DFT results

| Formula | Symmetry | Functional | Result |
|---|---|---|---|
| ScCuSn | F-43m | PET-OMAD-S (machine-learned potential) | cell volume (12 atoms) 232.3 Å³ |
| Ga4AsPSb2 | I-4 | HSE12 | cell volume V 397.4 Å³; number of formula units Z 2; volume per atom 24.84 Å³ |
| ZrSSe | P3m1 | DFT (LDA) | unit cell volume (Z = 2) 136.9 Å³ |
| Sc2ZrOs2Cd | P4/mmm | DFT-r2SCAN | conventional cell volume 111.8 Å³; number of atoms in the cell 6 |
| SrEuBe2Si2 | P-3m1 | DFT-r2SCAN | conventional cell volume 124.0 Å³; number of formula units Z 1 |
| hübnerite (MnWO4) | - | SevenNet-0 (machine-learned potential) | unit cell volume 146.5 Å³; number of atoms in the cell 12; volume per atom 12.21 Å³ |
| Rh2AlB2 | I4/mmm | MACE-MPA-0 (machine-learned potential) | unit cell volume 109.7 Å³; number of formula units Z 2; volume per atom 10.97 Å³ |
| Ga4AlSb5 | Cm | PET-OMAD-S (machine-learned potential) | unit-cell volume 572.8 Å³; number of atoms in the cell 20 |
| Zr2TiS6 | C2/m | rVV10 | unit cell volume 395.6 Å³; number of atoms in the cell 18; volume per atom 21.98 Å³ |
| K2LiCuF6 | Fm-3m | DFT-r2SCAN | unit cell volume 492.8 Å³; number of formula units Z 4 |
| Ta5MoC3N3 | P3m1 | DFT (LDA) | unit-cell volume 124.5 Å³; number of atoms in the cell 12; volume per atom 10.37 Å³ |
| Cu | Fm-3m | rSCAN | cell volume V 45.82 Å³; number of atoms in the cell 4 |
| YNaSTe | Cmmm | r²SCAN+D3(BJ) | unit cell volume 415.9 Å³; number of formula units Z 4 |
| Ca2YNi9 | R-3m | DFT-r2SCAN | cell volume (hexagonal axes) 508.0 Å³; number of formula units Z 3 |
| 1T-Nb2CS2 | P-3m1 | DFT-r2SCAN | conventional cell volume (5 atoms) 83.05 Å³; volume per atom 16.61 Å³ |
| Ti2GeSi3 | Pmma | DFT-PBEsol | unit cell volume 172.3 Å³; number of formula units Z 2 |
| Ni8SiGe3 | P-6m2 | PET-OMat-S (machine-learned potential) | volume of the conventional unit cell 139.6 Å³; number of formula units Z 1 |
| VCuAl | I4mm | PET-OMAD-S (machine-learned potential) | cell volume 77.43 Å³; number of formula units Z 2; volume per atom 12.90 Å³ |
| K3TaSe4 | I-43m | r²SCAN+rVV10 | unit cell volume 501.6 Å³; number of atoms in the cell 16 |
| FeO2 | I41/amd | r²SCAN+U | volume of the conventional unit cell (24 atoms) 280.1 Å³ |
| CdHfTeO6 | P-31c | r²SCANh | volume of the conventional unit cell (18 atoms) 217.8 Å³ |
| WVO4 | I41md | DFT-PBEsol | unit cell volume 249.1 Å³; number of formula units Z 4 |
| Ba3Zr2S7 | I4/mmm | r²SCAN+rVV10 | cell volume (24 atoms) 638.6 Å³; volume per atom 26.61 Å³ |
| Ta3NbO4(AsO4)4 | P4 | DFT-r2SCAN | cell volume (28 atoms) 347.8 Å³; volume per atom 12.42 Å³ |
| Mn2Pd8Si | Immm | DFT-r2SCAN | unit cell volume (22 atoms) 331.5 Å³ |
| VWSi4 | C2/m | DFT-PBE | unit-cell volume (Z = 2) 159.2 Å³ |
| InCr2Fe3O9 | Cmcm | PBE+U | unit cell volume (60 atoms) 679.2 Å³ |
| Cs2LuInI6 | P4/mmm | MACE-MPA-0 (machine-learned potential) | volume of the unit cell 495.1 Å³; number of formula units Z 1 |
| Mg2PdO4 | Cmmm | DFT-r2SCAN | unit-cell volume (Z = 2) 151.6 Å³; volume per atom 10.83 Å³ |
| chalcopyrite ZnSnP2 | I-42d | HSE06+D3 | volume of the conventional unit cell (16 atoms) 350.6 Å³ |
| CdCl2-type NiCl2 | R-3m | vdW-DF2 | cell volume (hexagonal axes) 195.8 Å³; number of atoms in the cell 9; volume per atom 21.76 Å³ |
| Na2Au | I4/mcm | DFT-r2SCAN | unit cell volume (Z = 4) 298.6 Å³ |